Simulation summary

We ran GGA-PBE on ZrCoSi$_3$ (zirconium cobalt silicide) (space group Cmmm, #65) and found that its bulk modulus is 153 GPa.
When intermetallic Cs$_2$AgBi (space group Cmme, #67) is calculated with HSEsol, the volume is 43.8 Å³ per atom.